Computed values

PuNpLi2N4 (I-4m2) | r²SCAN | net magnetic moment 0.62 μB/atom
Ni4MgCu3O12 (Im-3) | r²SCAN+U | net magnetic moment 0.15 μB/atom
InY2La2 (R-3m) | r²SCAN | net magnetic moment 0.00 μB/atom
GaMnRh2 (P4/mmm) | r²SCAN | net magnetic moment 0.00 μB/atom
CuNi8Sc3 (R3m) | r²SCAN | net magnetic moment 0.00 μB/atom
Ga8C (P-1) | r²SCAN | net magnetic moment 0.00 μB/atom
ScNiSb (F-43m), on the lattice of LuNiSb | GGA-PBEsol | net magnetic moment 0.00 μB/atom
InKSe2 (I4/mcm) | r²SCAN+rVV10 | net magnetic moment 0.00 μB/atom
ScMnRbSe3 (Cmcm) | r²SCAN+rVV10 | net magnetic moment 0.00 μB/atom
Np2UF11 (Ibam) | r²SCAN+U | net magnetic moment 0.64 μB/atom
Ti5Sb3 (Pnma) | r²SCAN | net magnetic moment 0.00 μB/atom
CuNi7N2 (P4/mmm), on the lattice of Mn7CuN2 | MVS | net magnetic moment 0.38 μB/atom
Co6MnTi (P4/mmm), +1.5% biaxial strain in the (001) plane | GGA-PBEsol (remark: doubtful) | net magnetic moment 0.28 μB/atom
nickel(II) sulfide (P213) | GGA-PBEsol | net magnetic moment 0.00 μB/atom
HgCu (Pm-3m) | r²SCAN+rVV10 | net magnetic moment 0.00 μB/atom
CaLi4P2 (R-3m) | r²SCANh | net magnetic moment 0.00 μB/atom